Compound & Symmetry & Method & Result \\
\hline
CsFe2GeI8 & P1, No. 1 & r2SCAN+U+rVV10 & d_NN(Fe–I) 2.54 angstrom; d_NN(Ge–I) 2.84 angstrom; d_NN(Cs–I) 3.79 angstrom \\
NaBC & P-6m2, No. 187 & GGA-PBEsol & m_e* 0.33 m0 \\